1. orthorhombic Zn₂HgO₃ (Fdd2): DFT-r2SCAN crystal density 7.81 g cm⁻³, energy relative to the most stable decomposition products 82 meV/atom, cohesive energy (E_coh) 3.13 eV per atom, DOS at the Fermi level 0.00 per eV per atom